Ti3Te (space group Pm-3n); DFT (r2SCAN); volume: 17.5 Å³/atom
rhombohedral BeCd2ZnTe4 (space group R3m, no. 160); PET-OMAD-S (machine-learned potential); volume: 29.5 Å³/atom